Calculated properties

| crystal | symmetry | method | result |
|---|---|---|---|
| BaLaH₅ | C2/c | r2SCAN meta-GGA | cell volume V (28 atoms) 454.5 Å³ |
| Zr3Au2Cd | P4/mmm | DFT (PBEsol) | cell volume V (Z = 1) 116.4 Å³ |